Simulation summary

spiroffite-type Co₂Te₃O₈
functional: Boltzmann equation in r2SCAN+U
remark: without scattering by spins
ratio of the best direction's lattice thermal conductivity to the worst's at 300 K by the Boltzmann equation in r2SCAN+U: 1.28
lattice thermal conductivity in its worst direction at 300 K by the Boltzmann equation in r2SCAN+U: 2.37 W/(m K)
mean lattice thermal conductivity in r2SCAN+U at 300 K: 2.62 W/(m K)

HfNi₆Al [P4/mmm]
functional: r2SCAN
volume: 11.8 Å³/atom